orthorhombic BaNb2O4 in Pbcm, no. 57, interstitial H, in the growth that favours it most by r2SCAN with HSE06 band edges => defect formation energy ΔH_D,q (q = +1, E_F = E_V) 1.67 eV, defect formation energy ΔH_D,q (q = 0, E_F = E_V) 1.39 eV, defect formation energy ΔH_D,q (q = -1, E_F = E_V) 1.43 eV
α-SnSe in Pnma, interstitial Sn, in the growth that favours it most by r2SCAN+rVV10 with HSE06 band edges (remark: further charges may be stable) => defect formation energy ΔH_D,q (q = +4, E_F = E_V) 1.03 eV, defect formation energy ΔH_D,q (q = +3, E_F = E_V) 1.10 eV, defect formation energy ΔH_D,q (q = +2, E_F = E_V) 1.28 eV, defect formation energy ΔH_D,q (q = +1, E_F = E_V) 2.16 eV